Computed values

Ti2SiO6 (C2) by rigid-ion Morse (force field) => cell volume (18 atoms) 298.3 Å³, volume per atom 16.57 Å³
Lu2Mg2Ni12As3 (R-3m) by r²SCAN => unit cell volume (hexagonal axes) 746.7 Å³, number of formula units Z 3
TaW2Nb2 (I4/mmm) by r²SCAN => conventional cell volume (Z = 2) 170.2 Å³
W4N3 (I4/mmm) by DFT-LDA => cell volume V 150.5 Å³, number of formula units Z 2, volume per atom 10.75 Å³